{"formula": "CoCu2Al2", "sg": "#107", "xc": "DFT-HSE06", "remark": "another spin order may be lower", "magnetic moment per formula unit [μB]": 1.50}
{"formula": "LiAl3SiAs2", "sg": "#156", "xc": "DFT-r2SCAN", "net moment per formula unit [μB]": 0.00}
{"formula": "LiCaCuSiS4", "sg": "P31", "xc": "DFT-r2SCAN", "magnetic moment per formula unit [μB]": 0.00}
{"formula": "potassium trifluoroargentate(II)", "sg": "#167", "xc": "DFT-r2SCAN", "net magnetic moment [μB/formula unit]": 0.00}
{"formula": "Ba2Mo2O4(OH)F7", "sg": "P1", "xc": "DFT-r2SCAN", "total magnetization [μB per formula unit]": 0.00}
{"formula": "CdSb2O4", "sg": "#135", "xc": "DFT-HSE06", "total spin moment [μB per formula unit]": 0.00}
{"formula": "Ta3FePt", "sg": "#67", "xc": "DFT-PBEsol", "remark": "another spin order may be lower", "total spin moment per formula unit [μB]": 1.79}
{"formula": "MgPd2Ag", "sg": "I4/mmm", "xc": "DFT-PBEsol", "magnetic moment [μB/formula unit]": 0.00}